At the a learned potential, quasi-harmonic to first order, at constant pressure, on a structure that the potential relaxed and DFT didn't level, Ca2MgNi3N3 (Amm2) shows a molar heat capacity Cp at 300 K using a machine-learning force field of 180.9 J/(mol K). According to PBEsol, quasi-harmonic to first order, at constant pressure, with the electrons' part, if any, TaW3N (P4/nmm) has a heat capacity at constant pressure at 300 K by PBEsol of 111.5 J/(mol K). At the PBEsol, harmonic level, C15 MgZn2 (Fd-3m) shows an upper bound over lower bound of the lowest phononic bandgap from DFT-PBEsol (taken as 1 without a gap) of 1, a zero-point vibrational energy calculated with PBEsol of 28.3 meV/atom and a phonon entropy at 298 K calculated with the PBEsol functional of 105.6 J/(mol K). At the PET-MAD, harmonic, on a structure that the potential relaxed and DFT didn't level, Rh3Zn5 (Pnma) shows an ω_upper/ω_lower of the lowest phonon gap (MLIP, 1 if none) of 1, a vibrational zero-point energy calculated with a machine learning force field of 29.6 meV/atom and a MLIP vibrational entropy S_vib at 298 K of 272.0 J/(mol K). According to PET-OMAD-S (machine-learned potential), Au2Na (Fd-3m) has a wavenumber of the lowest-lying optical phonon at the Brillouin zone centre (negative if imaginary) of 52.05 cm-1, a mean coefficient of linear thermal expansion at T = 300 K of 13.00 10⁻⁶/K, a mode-averaged Grüneisen parameter at T = 300 K of 1.581, a heat capacity at 300 K under constant pressure of 74.31 J/(mol K) and an entropy at 298.15 K of 133.53 J/(mol K). At the PBEsol level, AlB2 (P6/mmm) shows a mean coefficient of linear thermal expansion at T = 300 K of 9.193 10⁻⁶/K, a mode-averaged Grüneisen parameter at T = 300 K of 1.625, a heat capacity at 300 K under constant pressure of 48.66 J/(mol K) and an entropy at 298.15 K of 35.73 J/(mol K). When it is measured, the heat capacity is 43.64 J/(mol K) (AlB2 type) and the standard entropy is 34.73 J/(mol K) (298.15 K). According to r²SCAN, harmonic, at constant volume, RuRhSb2 (P21/c) (element: Sb) has a Cv (r2SCAN, harmonic, T = 298 K) of 94.8 J/(mol K). At the PBEsol level, B2 ScRu (Pm-3m) shows a mean coefficient of linear thermal expansion at T = 300 K of 8.961 10⁻⁶/K, a mode-averaged Grüneisen parameter at T = 300 K of 1.688, a heat capacity at 300 K under constant pressure of 48.56 J/(mol K) and an entropy at 298.15 K of 63.58 J/(mol K). According to PBEsol, quasi-harmonic to first order, at constant pressure, with the electrons' part, if any, BaPd2P4 (I4/mmm) has a heat capacity at constant pressure at 300 K by PBEsol of 160.3 J/(mol K). At the r²SCAN, quasi-harmonic to first order, at constant pressure, with the electrons' part, if any level, Sr2MnSi2O7 melilite shows a r2SCAN isobaric heat capacity at 300 K of 217 J/(mol K). According to PBEsol, C54 TiSi2 has a wavenumber of the lowest-lying optical phonon at the Brillouin zone centre (negative if imaginary) of 189.8 cm-1, a mean coefficient of linear thermal expansion at T = 300 K of 8.894 10⁻⁶/K, a mode-averaged Grüneisen parameter at T = 300 K of 1.556, a heat capacity at 300 K under constant pressure of 65.55 J/(mol K) and an entropy at 298.15 K of 61.44 J/(mol K). Experimentally, TiSi2 (Fddd) has a linear thermal expansion coefficient of 10.5 10⁻⁶/K (mean), a heat capacity of 65.5 J/(mol K) (298.15 K) and a standard entropy of 61.1 J/(mol K) (298.15 K). At the r²SCAN, harmonic, at constant volume level, SrPd3Be2 (P6/mmm) (at: L) shows a Cv (r2SCAN, harmonic, T = 298 K) of 133.8 J/(mol K). According to PET-OMAD-S (machine-learned potential), ilmenite-type MgSnO3 has a wavenumber of the lowest-lying optical phonon at the Brillouin zone centre (negative if imaginary) of 148.4 cm-1, a mean coefficient of linear thermal expansion at T = 300 K of 7.712 10⁻⁶/K, a mode-averaged Grüneisen parameter at T = 300 K of 1.212, a heat capacity at 300 K under constant pressure of 95.90 J/(mol K) and an entropy at 298.15 K of 84.70 J/(mol K). At the a learned potential, quasi-harmonic to first order, at constant pressure, on a structure that the potential relaxed and DFT didn't level, DyMg5CuAg3 (P4mm) shows a molar heat capacity Cp at 300 K using a machine-learning force field of 246 J/(mol K). At the PET-OMAD-S (machine-learned potential) level, LiRuGa2 (Fm-3m) shows a wavenumber of the lowest-lying optical phonon at the Brillouin zone centre (negative if imaginary) of 166.6 cm-1, a mean coefficient of linear thermal expansion at T = 300 K of 14.83 10⁻⁶/K, a mode-averaged Grüneisen parameter at T = 300 K of 1.871, a heat capacity at 300 K under constant pressure of 92.72 J/(mol K) and an entropy at 298.15 K of 125.60 J/(mol K). According to PBEsol, wurtzite ZnTe (P63mc) has a mean coefficient of linear thermal expansion at T = 300 K of 7.958 10⁻⁶/K, a CTE perpendicular to c at 300 K of 7.872 10⁻⁶/K, a linear thermal expansivity along c at 300 K of 8.129 10⁻⁶/K, a mode-averaged Grüneisen parameter at T = 300 K of 0.838, a heat capacity at 300 K under constant pressure of 48.36 J/(mol K) and an entropy at 298.15 K of 82.26 J/(mol K). When ZnTe (cubic, F-43m) is measured, the linear thermal expansion coefficient is 8.19 10⁻⁶/K (283 K). When ZnTe (sphalerite, F-43m) is measured, the heat capacity is 51 J/(mol K) (298 K). When ZnTe (zincblende, F-43m) is measured, the linear thermal expansion coefficient is 8.25 10⁻⁶/K (293 K), the linear thermal expansion coefficient is 8.4 10⁻⁶/K (300 K), the Grüneisen parameter is 0.07 (low-temperature limit, from thermal expansion) and the standard entropy is 79 J/(mol K) (298 K).